First-principles data

DFT (r2SCAN) gives potassium lead sulfate (K$_{2}$Pb(SO$_{4}$)$_{2}$) [R-3m] an electric field gradient V$_{zz}$ at K of -0.37 ×10²¹ V/m², a quadrupole asymmetry parameter for potassium of 0.00, a size of the K NMR quadrupolar coupling C$_{Q}$ of 0.536 MHz, a highest K NQR frequency of 0.268 MHz, an electric field gradient V$_{zz}$ at Pb of -15.9 ×10²¹ V/m² and a quadrupole asymmetry parameter for lead of 0.00.
DFT (r2SCAN) predicts that LaRu$_{2}$Al$_{2}$B [P4/mmm] has an Eliashberg coupling constant λ of 0.23, a Σλ_ν/λ for the three lowest phonon branches (ν = 1–3) of 26 %, a SC transition temperature (Tc) of 0.00 K, an anisotropic superconducting transition temperature of 0.00 K, a phonon-enhanced Sommerfeld coefficient of 5.6 mJ/(K² mol of formula units) and a density of states at the Fermi level for both spins of 0.32 per eV per atom.
r2SCAN+U gives thortveitite-type manganese pyrophosphate(110) (top layer 2 O, then Mn) an energy separation of unfilled surface states below the conduction-band bottom of 0.38 eV and a half the trace of the surface stress tensor (tensile positive) of 2.3 N/m.
PBE0 gives RbNaZnO$_{2}$ [C2/m] a calculated E$_{g}$ of 3.9 eV.
DFT (r2SCAN) predicts that Sc$_{3}$Au$_{2}$Zn [P-3m1] has a real part of the relative permittivity at 633 nm of -0.62 and an absorptive part ε$_{2}$ of the complex permittivity for 633 nm light of 9.9.
r2SCAN+U shifted to the HSE06 gap gives SrU(BO3)2 [R-3] a static refractive index n(0) of 1.76, a high-frequency dielectric constant of 3.08, a RI at 589 nm of 1.78, a birefringence Δn at long wavelengths of 0.070, an optical birefringence at 589 nm of 0.075 and an Abbe number V$_{d}$ of 47.
DFT (r2SCAN) gives Ca$_{2}$Pd$_{2}$Ag [Immm] a relative increase in electrical resistivity with temperature at 300 K of 0.35 % per K, an electrical resistivity at 77 K of 1.4 μΩ-cm, a 300 K resistivity of a 8 nm line along the most conductive of the three axes of 22 μΩ-cm, a current-weighted average electron MFP ⟨ℓ⟩ at 300 K of 25 nm, a transport relaxation time τ$_{tr}$ (Drude model, 300 K) of 30 fs and an electron thermal conductivity k$_{e}$ at 300 K (WF law) of 100 W/mK.
anisotropic Eliashberg theory in r2SCAN predicts that Zr$_{2}$Ti$_{3}$Si$_{4}$ [P2$_{1}$/c] has a superconducting transition temperature from anisotropic Eliashberg theory in r2SCAN, including any correction for spin-orbit coupling of 0.0 K.
DFT (r2SCAN) gives arsenopyrite-type RuSbS (evaluated at temperature T = 600 K) a cubic anharmonicity of the forces at classical thermal amplitudes as a percentage of the harmonic term of 17, a four-phonon scattering as a percentage of all scattering of heat-carrying phonons of 4 and an off-diagonal contribution to lattice thermal conductivity in percent of 1.
r2SCAN with HSE06 band edges gives Sr on Ag's site in AgMgVO4 [Pnma] (in equilibrium with the phases into which the crystal would decompose) (remark: further charges may be stable) a defect formation energy at the valence band maximum (q = +1) of -0.43 eV and a defect formation energy at the valence band maximum (q = 0) of 2.19 eV.
DFT (r2SCAN) predicts that BaPd$_{2}$InGa [P4/nmm] has an electron occupation of the 5p subshell per indium atom of 2.2, a barycentre of the filled part of the In 5p band referenced to the Fermi energy of -2.33 eV, an electron occupation of the 4s subshell per gallium atom of 1.4, a barycentre of the filled part of the Ga 4s band referenced to the Fermi energy of -6.18 eV, an electron occupation of the 4p subshell per gallium atom of 2.1 and a barycentre of the filled part of the Ga 4p band referenced to the Fermi energy of -2.68 eV.
DFT (r2SCAN) predicts that Zr$_{4}$Nb$_{2}$C$_{3}$P$_{3}$ [C2/c] has a distance between the nearest niobium and carbon atoms of 2.27 Å, a distance between the nearest zirconium and carbon atoms of 2.34 Å and a distance between the nearest niobium and phosphorus atoms of 2.61 Å.
DFT (r2SCAN) predicts that Ti$_{2}$Mo$_{3}$Si$_{3}$ [Ibam] has a width of the energy range where the principal components of Re ε differ in sign of 0.00 eV and a mean imaginary part of the interband dielectric function from 800 to 2500 nm of 50.
DFT (r2SCAN) gives Ti$_{4}$NiGe$_{3}$ [I4/mcm] (remark: doubtful) a G$_{VRH}$ of 58.39 GPa, a Young's modulus E in the Hill approximation of 154.2 GPa, a C$_{11}$ of 247.5 GPa, a C$_{12}$ of 103.3 GPa, a C$_{13}$ of 76.77 GPa and a C$_{33}$ of 277.0 GPa.
DFT (r2SCAN) predicts that La4Au9Al13 [P-6m2] has an imaginary part of the interband dielectric function at 0.5 eV of 88, an imaginary part of the interband dielectric function at 0.75 eV of 58, an imaginary part of the interband dielectric function at 1 eV of 37, an imaginary part of the interband dielectric function at 1.25 eV of 27, an imaginary part of the interband dielectric function at 1.5 eV of 22 and an imaginary part of the interband dielectric function at 2 eV of 16.
hybrid DFT (HSE06) predicts that interstitial Sc in YScO3 [Ibca] has a (2+/3+) level relative to the valence band maximum of 4.17 eV, a (2+/3+) level's depth below the conduction band minimum of 1.46 eV, a (+/2+) level relative to the valence band maximum of 4.62 eV, a (+/2+) level's depth below the conduction band minimum of 1.01 eV, a (0/+) level relative to the valence band maximum of 4.84 eV and a (0/+) level's depth below the conduction band minimum of 0.79 eV.
DFT (r2SCAN) predicts that VPt$_{9}$Al$_{2}$ [P4/mmm] (remark: metallic, and in good metals electrons carry most of the heat) has a bulk modulus divided by modulus of rigidity of 2.50, a speed of sound (longitudinal) of 4.69 km s⁻¹, a shear-wave speed c$_{s}$ of 2.39 km s⁻¹, an average sound speed v$_{avg}$ of 2.68 km s⁻¹, a T$_{Debye}$ of 326 K and a κ$_{ph}$,min of 0.88 W/mK.
DFT (r2SCAN) gives Sr$_{2}$ZnO$_{3}$ [C2/c] (evaluated at temperature T = 300 K) a phonon frequency below which 50% of the heat is carried of 50 cm^-1 and a phonon frequency below which 90% of the heat is carried of 159 cm^-1.
DFT (r2SCAN) predicts that Zr$_{19}$TiSnSb$_{12}$N$_{3}$ [P312] has a calculated E$_{g}$ of 0.0 eV.
DFT (r2SCAN) predicts that UCr$_{4}$C$_{4}$ [I4/m] has an electron occupation of the 6d subshell per uranium atom of 2.6, an electron occupation of the 5f subshell per uranium atom of 2.9, a barycentre of the filled part of the U 5f band referenced to the Fermi energy of -1.09 eV, an electron occupation of the 3d subshell per chromium atom of 5.0, a barycentre of the filled part of the Cr 3d band referenced to the Fermi energy of -2.71 eV and an electron occupation of the 2p subshell per carbon atom of 3.1.
PET-OMAD-S+D3(BJ) (machine-learned potential) predicts that GaAlSb2 [I-42d] has a ΔH$_{f}$ of 0.0 eV/atom.
DFT (r2SCAN) predicts that BaSrSn2N4 [I-4] (1 + 1 superlattice) has a hole conductivity effective mass (directional harmonic mean) of 1.106 m_e.
r2SCAN+rVV10 shifted to the HSE06 gap predicts that KLiZrCl6 [P-31c] has a direct absorption edge (α = 1 μm⁻¹) of 5.16 eV, a calculated E$_{onset}$ − E$_{g}$ of 0.01 eV, a direct absorption edge (α = 10 μm⁻¹) of 5.21 eV, a direct-transition absorption coefficient α(589 nm) of 0.00 per μm and an ideal PCE at 0.5 μm absorber thickness (direct transitions only) of 0.0 %.
r2SCAN+U predicts that MgV2O4 [I41/a] has an energy released on reaction with ice of 0.14 eV per molecule.
r2SCAN+rVV10 with HSE06 band edges predicts that S vacancy in BaS3 [P21212] (site 4c at 0.19 0.21 0.59) (remark: The perfect crystal gains by a distortion that a defect or a carrier set off in another calculation, so it is probably unstable at 0 K, and these numbers are for the undistorted form) has a (2−/0) level relative to the valence band maximum of 1.52 eV and a (2−/0) level's depth below the conduction band minimum of 0.46 eV.
DFT (r2SCAN) gives SrCu$_{3}$S$_{3}$ [R-3] a bulk modulus K of 68 GPa.
DFT (r2SCAN) gives Sc$_{8}$RuZn$_{2}$ [C2/m] an electric field gradient V$_{zz}$ at Ru of -8.13 ×10²¹ V/m², a quadrupole asymmetry parameter for ruthenium of 0.44, a size of the Ru NMR quadrupolar coupling C$_{Q}$ of 90.4 MHz, a highest Ru NQR frequency of 26.2 MHz, an electric field gradient V$_{zz}$ at Zn of -3.94 ×10²¹ V/m² and a quadrupole asymmetry parameter for zinc of 0.41.
r2SCAN with HSE06 band edges predicts that a lithium substitutional on zirconium in polar orthorhombic zirconia (in the growth regime where the defect forms most readily) (remark: further charges may be stable) has a formation energy ΔE$_{f}$ with the Fermi level at the center of the bandgap of 0.64 eV.
DFT (r2SCAN) gives La$_{2}$Ag$_{3}$Zn$_{4}$In [P-4m2] (remark: metallic, and in good metals electrons carry most of the heat) a bulk modulus divided by modulus of rigidity of 5.24, a speed of sound (longitudinal) of 3.51 km s⁻¹, a shear-wave speed c$_{s}$ of 1.37 km s⁻¹, an average sound speed v$_{avg}$ of 1.55 km s⁻¹, a T$_{Debye}$ of 167 K and a κ$_{ph}$,min of 0.45 W/mK.
hybrid DFT (HSE06) gives the silver vacancy in AgCu$_{2}$AsS$_{4}$ [I-42m] a (−/0) level relative to the valence band maximum of 0.04 eV and a (−/0) level's depth below the conduction band minimum of 1.16 eV.
DFT (r2SCAN) predicts that ordered Cd$_{0.2}$Zn$_{0.8}$O [I-4m2] has a distance between the nearest zinc and oxygen atoms of 1.97 Å and a distance between the nearest cadmium and oxygen atoms of 2.18 Å.
r2SCAN+rVV10 gives Na$_{2}$BaZnSb$_{2}$ [Pmc2$_{1}$] a convex hull distance ΔE$_{hull}$ of 33 meV atom⁻¹, a cohesive energy (E$_{coh}$) of 2.67 eV/atom, a density of 4.64 g/cm3 and a ΔE$_{f}$ with SOC of -0.710 eV/atom.